Formula, Space group, Functional, Result
Ag2CuBrCl2, "Cmc21, No. 36", r2SCAN+rVV10, unit cell volume 541.9 Å³; number of formula units Z 4
ordered TiSi0.25Ge0.75, "Pmm2, No. 25", DFT (PBE), unit cell volume (8 atoms) 143.6 Å³
MgFePd6, "P4/mmm, No. 123", r2SCAN meta-GGA, unit cell volume (Z = 1) 118.2 Å³
B3V3N8, "P-6, No. 174", PET-MAD-S 1.6 (machine-learned potential), unit cell volume (14 atoms) 134.6 Å³; volume per atom 9.615 Å³
PrInO3 perovskite, -, r2SCAN meta-GGA, unit cell volume 277.6 Å³; number of formula units Z 4
Ca2TaCo4Si3, "P-4m2, No. 115", r2SCAN meta-GGA, unit cell volume (10 atoms) 153.4 Å³
Ba2CaSeO6, "Fm-3m, No. 225", HSEsol, unit cell volume (Z = 4) 533.8 Å³
Sc3BN4, P3m1, DFT-LDA, unit cell volume 95.73 Å³; number of formula units Z 1